DFT results

According to DFT (r2SCAN), triclinic Rb3RuO4 (P-1) has a net magnetic moment of 0.00 μB/formula unit.
According to r²SCAN+rVV10, tetragonal RbTaO2Cl2 (P4/mmm) has a net magnetic moment of 0.00 μB/formula unit.
According to r²SCAN+U, monoclinic Mn3O2F4 (C2/m) has a total spin moment per formula unit of 0.00 μB.
According to DFT (r2SCAN), tetragonal Ca3Pd15Bi2 (P4/mmm) has a total spin moment of 0.00 μB/formula unit.
According to DFT (r2SCAN), B4O5F2 (Pna21) has a magnetic moment of 0.00 μB/formula unit.
At the DFT-PBEsol level, monoclinic Ti3VO8 (Pm) (remark: another spin order may be lower) shows a magnetic moment of 1.00 μB/formula unit.
At the DFT (LDA) level, Heusler MnNi2Sb (Fm-3m) shows a total magnetic moment per formula unit of 3.67 μB.
At the DFT (r2SCAN) level, AgIrTe4 (P21/c) shows a magnetic moment of 0.00 μB/formula unit.
At the DFT (r2SCAN) level, tetragonal ScHfGe (I4/mmm) shows a net magnetic moment of 0.00 μB/formula unit.
At the DFT (r2SCAN) level, orthorhombic UNiSi (Pnma) shows a magnetic moment per formula unit of 0.00 μB.
According to r²SCAN+U+rVV10, monoclinic V2F5 (C2/c) (remark: the magnetic order is undecided) has a total magnetic moment of 5.00 μB per formula unit.
At the DFT (r2SCAN) level, tetragonal Ir2NiO6 (P4_2/mnm) shows a total spin moment of 1.63 μB/formula unit.